DFT results

Pt2RhHf (space group P4/mmm, tetragonal)
functional: r2SCAN
λ at the reflectance dip: 550 nm
reflectance at the dip: 48 %

LiBaLaBr6 (space group P-31c)
functional: r2SCAN+rVV10
Ba 5p PDOS per atom integrated over occupied states: 6.0
normalized first moment of the occupied Ba 5p projected density of states about the VBM: -11.02 eV
La 5d PDOS per atom integrated over occupied states: 1.6
La 4f PDOS per atom integrated over occupied states: 0.2
normalized first moment of the occupied La 4f projected density of states about the VBM: -0.56 eV
Br 4p PDOS per atom integrated over occupied states: 5.6

In2CuPt9 (space group P4/mmm, tetragonal)
functional: r2SCAN
In 5p PDOS per atom integrated over occupied states: 2.1
normalized first moment of the occupied In 5p projected density of states about EF: -4.78 eV

HfO2 (space group Pca21), C on Hf's site
functional: DD-RSH-CAM
E(2+/3+) - E_VBM: 1.38 eV
E_CBM - E(2+/3+): 5.81 eV
E(+/2+) - E_VBM: 1.62 eV
E_CBM - E(+/2+): 5.57 eV